rhombohedral lead indium tantalate [R3] was studied in r²SCANh, where its unit cell volume (hexagonal axes) equals 413.7 Å³ and its number of atoms in the cell equals 30.